PET-OMAD-S+D3(BJ) (machine-learned potential) gives defect chalcopyrite cadmium gallium telluride a conventional cell volume of 414.3 Å³ and a number of atoms in the cell of 14.
DFT (PBEsol) gives ordered Cd0.5Hg0.5Se0.5Te0.5 in P3m1 a conventional cell volume (4 atoms) of 125.6 Å³.
HSE06 hybrid DFT predicts that Mg1 Na2 O4 Si1 in Pc has a conventional cell volume of 202.7 Å³ and a number of formula units Z of 2.
HSEsol predicts that Al2 S2 Te1 in Cc has a conventional cell volume of 490.2 Å³ and a number of formula units Z of 4.
HSE06 hybrid DFT predicts that Al1 As6 In5 in P-31m has a conventional cell volume (12 atoms) of 268.2 Å³.
r2SCAN meta-GGA predicts that Ag1 Nb4 Pd1 in Cmmm has a conventional cell volume (12 atoms) of 205.8 Å³ and a volume per atom of 17.15 Å³.
DFT (PBEsol) gives C1 Cu1 Lu1 in P42/mmc a conventional cell volume (6 atoms) of 87.20 Å³.
r2SCAN meta-GGA gives N6 Sn1 Sr7 in Pbcn a conventional cell volume (Z = 4) of 1101 Å³.